Calculated properties

When Sr$_{2}$ZnCoO$_{4}$ (space group P3$_{1}$21, #152) is calculated with r2SCAN+U, the formation energy per atom is -2.2 eV/atom.
We ran DFT-r2SCAN on Y$_{4}$CTe (space group C2/c, #15) and found that its formation energy per atom is -0.7 eV/atom.
We ran WC on HfCo$_{2}$B$_{2}$ (space group I4/mmm, #139) and found that its formation energy per atom is -0.7 eV/atom.
We ran r2SCAN+rVV10 on Cs3Np3SnS8 (space group R-3m) and found that its formation energy per atom is -1.6 eV/atom.